First-principles data

| compound | space group | theory | remark | undoped electrical conductivity over relaxation time at 300 K [×10¹⁸ per Ω m s] | undoped electrical conductivity over relaxation time at 600 K [×10¹⁸ per Ω m s] | undoped electrical conductivity over relaxation time at 900 K [×10¹⁸ per Ω m s] |
|---|---|---|---|---|---|---|
| monoclinic HgAg2GeTeS3 | Cm | r2SCAN with spin–orbit coupling | The undoped crystal's own electrons and holes change the coefficient by 10 μV/K or more up to 10¹⁸ per cm³ at 300 K, up to 10¹⁹ at 600 K and up to 10²⁰ at 900 K, and the second set's often at heavier doping and lower temperature too. Those values, of which some even have their sign reversed, hang on the gap, and on giving electrons and holes the same relaxation time. r2SCAN usually makes a gap too narrow. HSE06 gives these bands a gap of 0.80 eV | 0.011 | 0.38 | 1.4 |